Formula & Space group & Method & Remark & Result \\
\hline
Nb2AlC MAX phase & P63/mmc, No. 194 & GGA-PBEsol & - & cell volume (8 atoms) 114.6 Å³ \\
hexagonal Y3RhGa3Sn2 & P-62m, No. 189 & GGA-PBEsol & - & unit cell volume 189.8 Å³; number of formula units Z 1; volume per atom 21.08 Å³ \\
triclinic Pr4Mn3GeO12 & P-1, No. 2 & r2SCAN+U & - & unit cell volume 243.6 Å³; number of atoms in the cell 20; volume per atom 12.18 Å³ \\
tetragonal SnF4 & I4/mmm, No. 139 & GGA-PBE & - & unit cell volume (10 atoms) 152.6 Å³ \\
wurtzite GaP & - & MS2 & - & volume of the conventional unit cell 82.89 Å³; number of atoms in the cell 4 \\
hexagonal Hf6CuTe2 & P-62m, No. 189 & GGA-PBEsol & - & volume of the unit cell (Z = 1) 181.3 Å³ \\
orthorhombic InGa2Al2N5 & Imm2, No. 44 & PBEsol0 & - & unit cell volume (20 atoms) 228.9 Å³ \\
GeS & Cmcm & r2SCAN+rVV10 & - & cell volume (Z = 4) 191.6 Å³; volume per atom 23.95 Å³ \\
orthorhombic CoC4N2H4F2 & Cmmm, No. 65 & rVV10 & not the ground state & unit-cell volume (26 atoms) 249.4 Å³; volume per atom 9.594 Å³ \\
YScS & P4/nmm & GGA-PBEsol & - & unit cell volume (6 atoms) 115.5 Å³ \\
Zr2Mo3N5 & P-6m2 & r²SCAN & - & cell volume (10 atoms) 109.1 Å³ \\
tetragonal Ti2Nb2CN3 & P4mm, No. 99 & r²SCAN & - & volume of the unit cell 82.40 Å³; number of atoms in the cell 8 \\